At the DFT-r2SCAN level, NiRhCuSn (space group F-43m) shows a Bader volume averaged over Ni sites of 12.2 Å3, a Bader volume averaged over Rh sites of 16.7 Å3, a Bader volume averaged over Cu sites of 11.4 Å3 and a Bader volume averaged over Sn sites of 15.2 Å3.
According to DFT-r2SCAN, Sc4PdZn2Ga (space group R-3m) has a Bader volume averaged over Sc sites of 11.8 Å3, a Bader volume averaged over Pd sites of 27.9 Å3, a Bader volume averaged over Zn sites of 22.5 Å3 and a Bader volume averaged over Ga sites of 26.5 Å3.
At the r²SCAN+rVV10 level, Pd₂Sr₃Sb₄ (space group C2/m, no. 12) shows a Bader volume averaged over Sr sites of 20.2 Å3, a Bader volume averaged over Pd sites of 27.2 Å3 and a Bader volume averaged over Sb sites of 35.1 Å3.
According to DFT-r2SCAN, CoFeP₆ (space group C2/m, no. 12) has a Bader volume averaged over Fe sites of 10.1 Å3, a Bader volume averaged over Co sites of 10.4 Å3 and a Bader volume averaged over P sites of 15.8 Å3.
At the DFT-r2SCAN level, Au₃LaCa₂ (space group P4/mmm, no. 123) shows a Bader volume averaged over Ca sites of 14.1 Å3, a Bader volume averaged over La sites of 21.9 Å3 and a Bader volume averaged over Au sites of 32.7 Å3.
According to DFT-r2SCAN, Cs3Rb3MgF8 (space group R-3m) has a Bader volume averaged over Cs sites of 34.1 Å3, a Bader volume averaged over Rb sites of 26.0 Å3, a Bader volume averaged over Mg sites of 4.8 Å3 and a Bader volume averaged over F sites of 17.1 Å3.
At the r²SCAN+rVV10 level, Bi₅SnCa₂ (space group Cmmm, no. 65) shows a Bader volume averaged over Ca sites of 15.2 Å3, a Bader volume averaged over Sn sites of 31.6 Å3 and a Bader volume averaged over Bi sites of 34.9 Å3.
According to r²SCAN+rVV10, YCe₂Rb₃Se₆ (space group C2/m, no. 12) has a Bader volume averaged over Rb sites of 28.7 Å3, a Bader volume averaged over Ce sites of 21.5 Å3, a Bader volume averaged over Y sites of 15.7 Å3 and a Bader volume averaged over Se sites of 39.8 Å3.
At the DFT-r2SCAN level, InPtLa₃ (space group C2/m, no. 12) shows a Bader volume averaged over La sites of 28.3 Å3, a Bader volume averaged over Pt sites of 34.8 Å3 and a Bader volume averaged over In sites of 42.1 Å3.
At the DFT-r2SCAN level, Co₃Mn₂Ta (space group Cmmm, no. 65) shows a Bader volume averaged over Ta sites of 13.4 Å3, a Bader volume averaged over Mn sites of 11.3 Å3 and a Bader volume averaged over Co sites of 13.5 Å3.
According to DFT-r2SCAN, ZrSi (space group Pnma) has a Bader volume averaged over Zr sites of 15.1 Å3 and a Bader volume averaged over Si sites of 20.2 Å3.
At the DFT-r2SCAN level, Cu₂Pt₃Ti (space group Cmmm, no. 65) shows a Bader volume averaged over Ti sites of 8.7 Å3, a Bader volume averaged over Pt sites of 17.9 Å3 and a Bader volume averaged over Cu sites of 10.6 Å3.
At the DFT-r2SCAN level, V₄MgS₈ (space group P1̄, no. 2) shows a Bader volume averaged over Mg sites of 5.8 Å3, a Bader volume averaged over V sites of 9.0 Å3 and a Bader volume averaged over S sites of 24.6 Å3.
At the DFT-r2SCAN level, Ni₂₅Ge₉ (space group P3̄, no. 147) shows a Bader volume averaged over Ni sites of 10.9 Å3 and a Bader volume averaged over Ge sites of 12.5 Å3.
According to DFT-r2SCAN, Zn₇PtCa₂ (space group P4̄m2, no. 115) has a Bader volume averaged over Ca sites of 14.2 Å3, a Bader volume averaged over Pt sites of 25.7 Å3 and a Bader volume averaged over Zn sites of 18.4 Å3.
According to DFT-r2SCAN, KEuMo₂O₈ (potassium europium double molybdate) (space group P1̄, no. 2) has a Bader volume averaged over K sites of 18.9 Å3, a Bader volume averaged over Eu sites of 14.7 Å3, a Bader volume averaged over Mo sites of 10.0 Å3 and a Bader volume averaged over O sites of 15.0 Å3.
According to DFT-r2SCAN, RhZn3 (space group Pmmn) has a Bader volume averaged over Rh sites of 17.6 Å3 and a Bader volume averaged over Zn sites of 12.1 Å3.
At the r²SCAN+rVV10 level, Bi₅Ba₃ (space group Fdd2, no. 43) shows a Bader volume averaged over Ba sites of 30.6 Å3 and a Bader volume averaged over Bi sites of 43.5 Å3.
At the DFT-r2SCAN level, Ti₄Pb₃BaO₁₂ (space group Pmm2, no. 25) shows a Bader volume averaged over Ba sites of 20.8 Å3, a Bader volume averaged over Pb sites of 19.6 Å3, a Bader volume averaged over Ti sites of 7.2 Å3 and a Bader volume averaged over O sites of 12.7 Å3.
According to DFT-r2SCAN, Zn₂Pd₃Ca (space group P6/mmm, no. 191) has a Bader volume averaged over Ca sites of 14.6 Å3, a Bader volume averaged over Pd sites of 21.2 Å3 and a Bader volume averaged over Zn sites of 13.8 Å3.
According to r²SCAN+rVV10, ThNa₃I₇ (space group Cm, no. 8) has a Bader volume averaged over Na sites of 10.7 Å3, a Bader volume averaged over Th sites of 23.4 Å3 and a Bader volume averaged over I sites of 53.2 Å3.
According to DFT-r2SCAN, TaCs₂F₇ (space group C2/c, no. 15) has a Bader volume averaged over Cs sites of 36.0 Å3, a Bader volume averaged over Ta sites of 8.5 Å3 and a Bader volume averaged over F sites of 15.3 Å3.
According to DFT-r2SCAN, ZnMg₃La₄ (space group P4/mmm, no. 123) has a Bader volume averaged over La sites of 30.9 Å3, a Bader volume averaged over Mg sites of 29.4 Å3 and a Bader volume averaged over Zn sites of 29.2 Å3.
According to r²SCAN+rVV10, La₆SbTe₃S₂ (space group C2/m, no. 12) has a Bader volume averaged over La sites of 24.2 Å3, a Bader volume averaged over Sb sites of 41.2 Å3, a Bader volume averaged over Te sites of 42.1 Å3 and a Bader volume averaged over S sites of 29.7 Å3.